DFT results

| crystal | space group | method | remark | result |
|---|---|---|---|---|
| Mn2Ge2O7 | C2/m | r²SCAN+U | - | magnetic moment 0.0 Bohr magnetons per atom |
| IrGeP | Pmn21 | r²SCAN shifted to the HSE06 gap | - | long-wavelength limit of the optical refractive index n_∞ 4.20; optical dielectric constant 17.7; refractive index n (λ = 589 nm) 4.41; double refraction at long wavelengths 0.587; Δn at 589 nm 0.639; photon energy at which the direct absorption coefficient reaches 1 μm⁻¹ 1.12 eV |
| Cs2SnO12H6 | P-3 | r²SCAN+rVV10 | - | number of electrons in occupied 5p states per Cs atom 6.0; occupied Cs 5p band centre relative to the VBM -6.30 eV; number of electrons in occupied 5s states per Sn atom 0.7; occupied Sn 5s band centre relative to the VBM -6.78 eV; number of electrons in occupied 5p states per Sn atom 0.9; occupied Sn 5p band centre relative to the VBM -5.06 eV |
| SrIr2B2 | Fddd | r²SCAN + SOC | The undoped crystal's own electrons and holes change the coefficient by 10 μV/K or more up to 10²¹ per cm³ at 300 K, up to 10²¹ at 600 K and up to 10²¹ at 900 K, and the second set's often at heavier doping and lower temperature too. Those values hang on the overlap, and on giving electrons and holes the same relaxation time. r2SCAN can close a real gap. HSE06 gives these bands no gap | undoped conductivity σ along lattice vector c divided by scattering time τ at 300 K 60 ×10¹⁸ per Ω m s; undoped conductivity σ along lattice vector c divided by scattering time τ at 600 K 66 ×10¹⁸ per Ω m s; undoped conductivity σ along lattice vector c divided by scattering time τ at 900 K 74 ×10¹⁸ per Ω m s |